First-principles data

Formula, Space group, Theory, Remark, Result
Li₄O, No. 164, r2SCAN, -, M_tot per f.u. 0.00 μ_B
Bi₂Sb₃Te₅, No. 6, r2SCAN+U+rVV10, -, net magnetisation 0.00 μB per formula unit
Sn₄Ga₂Mn₆Tm, No. 191, r2SCAN, 4f moments left out, total magnetic moment 0.00 μB per formula unit
huntite-type GdFe₃B₄O₁₂, -, r2SCAN, in its own antiferromagnetic order, net moment per formula unit 0.00 μB
Ru₂SrSi₂, No. 139, PBE, -, total magnetic moment 0.00 μB/formula unit
NiRh2Ir9, P4/mmm, r2SCAN, -, total magnetic moment 2.06 μB/formula unit
CdMgS₂, No. 115, r2SCAN, -, net moment 0.00 μB/formula unit
Be₃H₄ClF, No. 1, r2SCAN, -, total magnetic moment per formula unit 0.00 μB